{"formula": "Ag3PdNi4", "sg": "Fmmm", "xc": "MACE-MPA-0 (machine-learned potential)", "unit-cell volume (Z = 4) [Å³]": 451.8, "volume per atom [Å³]": 14.12}